First-principles data

1. HfO4V (#13): Meep, on r²SCAN+U with the gap of HSE06 wire-grid polarizer extinction ratio at 193 nm 26.3 dB, pass-axis transmittance of the wire grid at 193 nm 25 %
2. O4PdTe (#60): r²SCAN computed minimum direct band gap 0.43 eV, computed Eg^SOC 0.22 eV
3. skutterudite As3Co: r²SCAN bulk modulus K 124 GPa; vs lab value: bulk modulus = 101 GPa (skutterudite)
4. CaMgSb (#139): PBEsol mean density of states in a window of roughly ±0.2 eV centred on EF 0.262 states/eV per atom, Voigt–Reuss–Hill shear modulus 30.52 GPa, VRH-averaged elastic modulus E 74.96 GPa, second-order elastic constant C11 84.89 GPa, second-order elastic constant C12 38.87 GPa, second-order elastic constant C13 16.97 GPa